First-principles data

wollastonite-2M (CaO3Si), point defect Va_O, Wyckoff position 4e at (0.24, 0.63, 0.01) | r2SCAN with HSE06 band edges | unpaired electrons (charge +2): 0.00 | unpaired electrons (charge 0): 0.00 | unpaired electrons (charge -1): 1
Cd2SeS (P3m1), N on S's site | r2SCAN+rVV10 with HSE06 band edges | unpaired electrons (charge +2): 1 | unpaired electrons (charge +1): 0.00 | unpaired electrons (charge 0): 1 | unpaired electrons (charge -1): 0.00
Ga2PSb (I-42d, No. 122), point defect Sb_i | r2SCAN with HSE06 band edges | unpaired electrons (charge +1): 0.00 | unpaired electrons (charge 0): 1 | unpaired electrons (charge -1): 0.00
scandium gallium nitride (ScGa7N8) (Cm, No. 8), point defect C_N, 2a site at (0.69, 0, 0.0) | r2SCAN with HSE06 band edges (remark: further charges may be stable) | unpaired electrons (charge +3): 0.00 | unpaired electrons (charge +1): 2 | unpaired electrons (charge 0): 1 | unpaired electrons (charge -1): 0.00
Sr4Se3S (R-3m), La on Sr's site, site 6c at 0 0 0.38 | r2SCAN+rVV10 with HSE06 band edges (remark: further charges may be stable) | unpaired electrons (charge +1): 0.00 | unpaired electrons (charge 0): 1
beta-GeS2 (P21/c), Ge vacancy, site 4e at 0.34 0.5 0.7 | r2SCAN+rVV10 with HSE06 band edges (remark: further charges may be stable) | unpaired electrons (charge +2): 0.00 | unpaired electrons (charge +1): 1 | unpaired electrons (charge 0): 0.00 | unpaired electrons (charge -2): 0.00
La2O2Te (I4/mmm, No. 139), point defect La_i | r2SCAN with HSE06 band edges (remark: further charges may be stable) | unpaired electrons (charge +3): 0.00 | unpaired electrons (charge +2): 1
hexagonal La2O3 (P-3m1, No. 164), point defect Ir_La | r2SCAN with HSE06 band edges | unpaired electrons (charge +4): 2 | unpaired electrons (charge +3): 3 | unpaired electrons (charge +2): 2 | unpaired electrons (charge +1): 3 | unpaired electrons (charge 0): 2 | unpaired electrons (charge -1): 1
indium gallium nitride (InGa3N4) (P-43m, No. 215), point defect N_In | r2SCAN with HSE06 band edges (remark: further charges may be stable) | unpaired electrons (charge +2): 0.00 | unpaired electrons (charge +1): 1 | unpaired electrons (charge 0): 0.00
Be2TeSe (I-42d), interstitial Te | r2SCAN with HSE06 band edges | unpaired electrons (charge +2): 0.00 | unpaired electrons (charge +1): 1 | unpaired electrons (charge 0): 0.00
zinc indium aluminum oxide (ZnInAlO4) (Cmcm, No. 63), point defect N_O, Wyckoff site 8g, x = 0.24, y = 0.51, z = 0.25 | r2SCAN with HSE06 band edges | unpaired electrons (charge 0): 1 | unpaired electrons (charge -1): 0.00
C2N2O2Sr (R3c, No. 161), point defect Y_Sr | r2SCAN with HSE06 band edges | unpaired electrons (charge +1): 0.00 | unpaired electrons (charge 0): 1 | unpaired electrons (charge -1): 0.00
cadmium beryllium sulfide (CdBeS2) (I-42d, No. 122), point defect S_Cd | r2SCAN with HSE06 band edges | unpaired electrons (charge +3): 1 | unpaired electrons (charge +2): 0.00 | unpaired electrons (charge +1): 1 | unpaired electrons (charge 0): 0.00 | unpaired electrons (charge -1): 1 | unpaired electrons (charge -2): 0.00
4H-SiC (P63mc), Si on C's site, site 2a at 0 0 0.19 | r2SCAN with HSE06 band edges | unpaired electrons (charge +1): 1 | unpaired electrons (charge 0): 0.00
2H-GaSb, point defect Sb_Ga | r2SCAN+rVV10 with HSE06 band edges (remark: further charges may be stable) | unpaired electrons (charge +2): 0.00 | unpaired electrons (charge +1): 1 | unpaired electrons (charge 0): 0.00
hafnium titanium oxide (Hf7TiO16) (P1, No. 1), point defect Va_Ti | r2SCAN with HSE06 band edges | unpaired electrons (charge +3): 1 | unpaired electrons (charge +1): 1 | unpaired electrons (charge 0): 0.00 | unpaired electrons (charge -1): 1 | unpaired electrons (charge -2): 0.00 | unpaired electrons (charge -3): 1